DFT results

Calculations on NiPd<sub>6</sub>Se<sub>4</sub> (P2<sub>1</sub>, no. 4) with r²SCAN yield a density of 8.93 g/cm³, an energy above competing phases of 38 meV/atom, a cohesive energy of 3.84 eV/atom and a states at Fermi level of 0.47 per eV per atom. Calculations on Cs2AgLuBr6 (Fm-3m) with r2SCAN+rVV10 yield a band centre from the valence band top (filled shells, Lu 4f) of -3.86 eV, an electrons per atom (filled shells, Br 4p) of 5.5 and a band centre from the valence band top (filled shells, Br 4p) of -1.81 eV.